Formula; Space group; Functional; Remark; E_f [eV/atom]
CdBa2Te3; Pnma; r²SCAN+rVV10; -; -1.59
ordered ZrIn0.5Al0.5; I-4m2; hybrid DFT (HSE06); doubtful: it includes the strain energy of another functional's geometry; -0.41
Cu2BaSiS4; I-42m; DFT (PBEsol); -; -0.93
IrPtTe3; R-3m; r²SCAN+rVV10; -; -0.33